Computed values

## KSr3BiO6 (space group R-3c), element: Sr
PBEsol, harmonic results
upper bound over lower bound of the lowest phononic bandgap from DFT-PBEsol (taken as 1 without a gap): 1.03
ZPE (PBEsol): 46.4 meV/atom
PBEsol vibrational entropy S_vib at 298 K: 294 J/(mol K)
mean vibration frequency ⟨ω⟩ of strontium atoms with the PBEsol functional: 126 cm^-1
Sr-sublattice mean force constant with the PBEsol functional: 96 N/m
single-axis r.m.s. vibration amplitude of strontium at 0 K calculated with the PBEsol functional: 0.0422 Å

## YThS2 (space group No. 166)
PBEsol, harmonic results
upper bound over lower bound of the lowest phononic bandgap from DFT-PBEsol (taken as 1 without a gap): 2.02
ZPE (PBEsol): 36.7 meV/atom
PBEsol vibrational entropy S_vib at 298 K: 124.8 J/(mol K)
isochoric heat capacity at T = 298 K from harmonic lattice dynamics (DFT-PBEsol): 91.2 J/(mol K)